DFT results

crystal, space group, case, theory, volume [Å³/atom]
AgIn2Sn, P4mm, -, PET-OMat-S (machine-learned potential), 24.7
Li6PO5Br, "F-43m, #216", +1% biaxial strain parallel to (001), SevenNet-0 (machine-learned potential), 11.5
La2W4PbSiGe2C2, "I4mm, #107", -, MACE-MPA-0 (machine-learned potential), 18.0
Ta3C2As, P63/mmc, -, r2SCAN meta-GGA, 13.0